Computed values

At the r2SCAN+rVV10 level, Hg4Se3S (Pmn21, No. 31) shows a net moment of 0.00 μB/formula unit.
According to r2SCAN, Ta6Ni7Ir2Pt5 (C2/m, No. 12) has a net moment of 0.00 μB/formula unit.